Calculated properties

formula & space group & theory & unit cell volume [Å³] & number of atoms in the cell & volume per atom [Å³] \\
\hline
BaScCu2P2 & P-3m1 & DFT (r2SCAN) & 113.7 & 6 & 18.95 \\